First-principles data

When AcN (space group P63mc, No. 186) is calculated with r²SCAN+rVV10, the bulk modulus is 81 GPa.
We ran DFT-PBEsol on Ba3SnS4O (space group R3m, No. 160) and found that its bulk modulus is 40 GPa.
We ran DFT-PBEsol on CuAl4 (space group R-3m, No. 166) and found that its volume is 15.0 Å³/atom.
When Cr5Ir (space group P4/mmm, No. 123) is calculated with r²SCAN+SOC, the magnetic anisotropy energy is -0.40 meV per magnetic atom and the spin magnetisation is 0.44 T.